DFT results

We ran OFR2 on Al6CuGe2 in P-62m, no. 189 and found that its cell volume is 146.3 Å³ and its number of formula units Z is 1.

We ran BEEF-vdW on PbAgNaSe2 in P2/c, no. 13 and found that its unit-cell volume is 290.9 Å³, its number of atoms in the cell is 10 and its volume per atom is 29.09 Å³.

When Mn8ReW3 in P3m1, no. 156 is calculated with DFT-PBEsol, the volume of the unit cell (Z = 1) is 142.7 Å³.

When Ni5Mn4Si3 in Amm2, no. 38 is calculated with DFT-r2SCAN, the cell volume V (24 atoms) is 288.2 Å³.

When Ag3Sc2 in I4/mmm, no. 139 is calculated with DFT-HSE06, the volume of the unit cell is 194.5 Å³, the number of atoms in the cell is 10 and the volume per atom is 19.45 Å³.

We ran PET-OMat-S (machine-learned potential) on Al2Cu2Pt in C2/m, no. 12 and found that its unit-cell volume is 136.1 Å³ and its number of formula units Z is 2.

We ran SevenNet-l3i5 (machine-learned potential) on Ti2Zr in P-6m2, no. 187 and found that its unit cell volume is 58.13 Å³ and its number of formula units Z is 1.

When ruthenium monoboride (RuB) in Immm, no. 71 is calculated with DFT-r2SCAN, the conventional cell volume (Z = 4) is 82.01 Å³.

When HgK4As2 in R-3m, no. 166 is calculated with revPBE, the unit cell volume (hexagonal axes) is 826.2 Å³, the number of formula units Z is 3 and the volume per atom is 39.34 Å³.

We ran PET-OMAD-S (machine-learned potential) on cadmium diarsenide (CdAs2) in I4_122, no. 98 and found that its volume of the unit cell is 297.4 Å³ and its number of formula units Z is 4.

We ran BLYP on Sb2Se5 in Fdd2 (remark: doubtful: it relaxed to a cell whose proportions differ from the given one's by over 8%) and found that its volume of the unit cell (Z = 8) is 2449 Å³.

When Ir3ScB2 in P6/mmm, no. 191 is calculated with PET-OMat-S (machine-learned potential), the cell volume V is 78.45 Å³ and the number of atoms in the cell is 6.

We ran DFT-r2SCAN on Pb2SmLi5 in I4_1/amd, no. 141 and found that its volume of the conventional unit cell is 644.5 Å³, its number of formula units Z is 4 and its volume per atom is 20.14 Å³.

When Mg2Cd4Se3STe2 in P1 is calculated with PET-OMAD-S (machine-learned potential), the unit cell volume is 346.4 Å³ and the number of atoms in the cell is 12.

When LaSiGeNbO8 in I-4m2, no. 119 is calculated with r2SCAN+rVV10, the unit cell volume is 294.7 Å³ and the number of formula units Z is 2.

We ran DFT-r2SCAN on ZrB6 in Pm-3m, no. 221 and found that its volume of the unit cell is 66.15 Å³, its number of formula units Z is 1 and its volume per atom is 9.450 Å³.

We ran DFT-PBEsol on Bi7Br3 in C2/m, no. 12 and found that its unit-cell volume (Z = 2) is 657.4 Å³.

We ran DFT-PBEsol on La2Mg in P4/mmm, no. 123 and found that its volume of the conventional unit cell (6 atoms) is 187.8 Å³.

We ran DFT-r2SCAN on rock-salt VC in Fm-3m and found that its unit cell volume is 71.20 Å³ and its number of atoms in the cell is 8.

When WLiRbS4 in P2_1/m, no. 11 is calculated with r2SCAN+rVV10, the cell volume is 371.4 Å³, the number of formula units Z is 2 and the volume per atom is 26.53 Å³.

When Pb5(PO4)3Cl in P63/m is calculated with DFT-r2SCAN, the volume of the unit cell is 638.4 Å³ and the number of atoms in the cell is 42.

When NaRbGeF6 in F-43m, no. 216 is calculated with r2SCAN+rVV10, the volume of the unit cell is 546.8 Å³ and the number of atoms in the cell is 36.

When Nd3Ce5N8 in R-3m, no. 166 is calculated with DFT-r2SCAN, the conventional cell volume (hexagonal axes, Z = 3) is 796.3 Å³.

When BiIr4Sb3Se4 in R3, no. 146 is calculated with DFT-HSE06, the unit cell volume (hexagonal axes) is 721.1 Å³, the number of atoms in the cell is 36 and the volume per atom is 20.03 Å³.